r2SCAN run on Ba2InSn3 [Fmmm] finished: Sn 5s orbital occupancy per atom = 1.5, centroid of the occupied Sn 5s PDOS (E_F = 0) = -7.46 eV, Sn 5p orbital occupancy per atom = 3.2, centroid of the occupied Sn 5p PDOS (E_F = 0) = -2.38 eV
r2SCAN+U run on MnAlTeO6 [C2/c] finished: mean atoms-in-molecules (AIM) charge on Mn = 1.93 e, mean atoms-in-molecules (AIM) charge on Al = 2.59 e, mean atoms-in-molecules (AIM) charge on Te = 3.45 e, mean atoms-in-molecules (AIM) charge on O = -1.33 e
OFR2 run on orthorhombic NbW2Pt2Al4 [C222] finished: theoretical E_g = 0.00 eV
PBEsol run on CsCuSe [Cmcm], +1.2% uniaxial strain along [100] finished: minimum optical phonon frequency ω_min at the Γ point (imaginary modes negative) = 21.57 cm^-1, mean electronic dielectric constant ε_∞ = 4.576, orientationally averaged refractive index in the long-wavelength limit = 2.139